DFT results

Compound; Space group; Case; Theory; Result
YAg/SiGe (100) Schottky junction; -; -; r²SCAN; interfacial energy -0.73 J/m^2
CdPbF4; P4/mmm, tetragonal; P = 15 GPa; PBEsol; electron band mass 0.42 m₀
MgBiCsTe3; P2_1/m, monoclinic; -; r2SCAN+rVV10; "Bi quadrupolar coupling constant C_Q (absolute value) 93.7 MHz; max. NQR freq. (Bi) 15.6 MHz; Mg-site V_zz -0.48 ×10²¹ V/m²; (V_xx − V_yy)/V_zz at the Mg site 0.94; Mg quadrupolar coupling constant C_Q (absolute value) 2.31 MHz; max. NQR freq. (Mg) 0.617 MHz"
Mn3Pt7; C2/m; -; r²SCAN; "maximum magnetic moment on an individual atom 4.11 μB; magnetization 0.00 T; absolute spin polarisation at the Fermi level 0.00 %; energy gain of the FM state over the most stable alternative spin configuration -68 meV per magnetic atom"